Calculated properties

crystal & space group & functional & volume of the unit cell (Z = 2) [Å³] \\
\hline
BaLi₂P₂ & I4/mmm & vdW-DF3-opt2 & 196.5 \\